Computed values

[r2SCAN with spin–orbit coupling] Ba₂CaSeO₆ (Fm3̄m), conduction-band electrons: maximum PF/τ at 300 K = 6.7 ×10¹⁰ W/(m K² s), maximum PF/τ at 600 K = 19 ×10¹⁰ W/(m K² s), maximum PF/τ at 900 K = 31 ×10¹⁰ W/(m K² s)